crystal & symmetry & method & phonon entropy S$_{ph}$(50 K) [J/(mol K)] & phonon entropy S$_{ph}$(100 K) [J/(mol K)] & phonon entropy S$_{ph}$(200 K) [J/(mol K)] & phonon entropy S$_{ph}$(298 K) [J/(mol K)] & phonon entropy S$_{ph}$(600 K) [J/(mol K)] & phonon entropy S$_{ph}$(1000 K) [J/(mol K)] \\
\hline
α-TiNBr & Pmmn & r²SCAN+rVV10 & 8.1 & 23.4 & 51.3 & 73.5 & 119.7 & 156.3 \\